{"formula": "tetragonal BaTiO3", "sg": "P4mm", "xc": "DFT-r2SCAN", "energy to create one oxygen vacancy on a crystal facet [eV]": 5.24}